{"compound": "yttrium scandate (100)/calcium zirconate (100) heterointerface, coincidence cell 2", "method": "r2SCAN+rVV10 with HSE06 band edges", "band offset VBM(film) − VBM(substrate) [eV]": 0.460, "band offset CBM(film) − CBM(substrate) [eV]": 1.13}
{"compound": "SiC2N4 (111)/iron diphosphide (010) heterointerface", "method": "r2SCAN+rVV10 with HSE06 band edges", "band offset VBM(film) − VBM(substrate) [eV]": -1.50, "band offset CBM(film) − CBM(substrate) [eV]": 2.45}
{"compound": "tellurium (10-10)/RbErS2 (10-14) heterointerface", "method": "r2SCAN+rVV10 with HSE06 band edges", "remark": "4f levels left out", "band offset VBM(film) − VBM(substrate) [eV]": 1.14, "band offset CBM(film) − CBM(substrate) [eV]": -1.61}
{"compound": "R3m BaTiO3(11-20) on Fm-3m RbF(100)", "method": "r2SCAN+rVV10 with HSE06 band edges", "band offset VBM(film) − VBM(substrate) [eV]": 3.21, "band offset CBM(film) − CBM(substrate) [eV]": -0.87}
{"compound": "cesium lead fluoride (100)/silicon (111) heterointerface, coincidence cell 3", "method": "r2SCAN+rVV10 with HSE06 band edges", "band offset VBM(film) − VBM(substrate) [eV]": -0.772, "band offset CBM(film) − CBM(substrate) [eV]": 0.873}